{"compound": "Cu9S8", "space_group": "Fm-3m", "method": "r2SCAN", "colour CIELAB (L*)": 60, "colour CIELAB (a*)": 2, "colour CIELAB (b*)": 16, "colour CIELAB (C*)": 16}